Calculated properties

formula  space group  functional  d ln μ/d ln V of the magnetic moment μ  bulk modulus B [GPa]
V4Mn3Co  Pmmm  r2SCAN meta-GGA  2.96  91.7
tetragonal Cr2MnPd9  P4/mmm  r2SCAN meta-GGA  0.46  167
monoclinic Co2O(PO4)  C2/c  r2SCAN+U  0.15  155
eta-carbide-type Mo3Fe3N  -  r2SCAN meta-GGA  1.52  226
hexagonal La6AuSn2  P-62m  r2SCAN meta-GGA  1.04  46.3
tetragonal MnCu3  I4/mmm  r2SCAN meta-GGA  0.33  135
Ti5NbIr2  P-4m2  r2SCAN meta-GGA  1.50  187
trigonal Ag2FeF8  P-3m1  r2SCAN+U  0.09  82.5
NiIr5  Pmmn  r2SCAN meta-GGA  19.3  343
rhombohedral Sc3Co2Ni7  R-3m  r2SCAN meta-GGA  1.26  163
Sc2CoAgC  P4/mmm  r2SCAN meta-GGA  4.12  123
hexagonal Mg2Mn12P7  P-6  r2SCAN meta-GGA  1.28  98.2
tetragonal Y2FeIr4Ge3  P-4m2  r2SCAN meta-GGA  0.76  174
tetragonal CrSb2O2Se3  I4/mmm  r2SCAN meta-GGA  0.44  85.5
monoclinic Sr2HfIrO6  C2/m  r2SCAN meta-GGA  0.14  183
triclinic Li3Nb4O12  P1  r2SCAN meta-GGA  0.17  95.4
MnRhGe  Ima2  r2SCAN meta-GGA  0.41  153
CoNi3  P63/mmc  r2SCAN meta-GGA  0.53  220
monoclinic Cr2CoP3  Pm  r2SCAN meta-GGA  2.94  122
cubic V2CrMn  Fm-3m  r2SCAN meta-GGA  3.34  119
NiCoTeO6  P42nm  r2SCAN+U  1.31  194
brownmillerite-type Ca2MnGaO5  Pnma  r2SCAN+U  0.20  137
rhombohedral KEuS2  R-3m  r2SCAN+rVV10  0.11  41.4
tetragonal CaYMgZn  P4mm  r2SCAN meta-GGA  0.41  38.5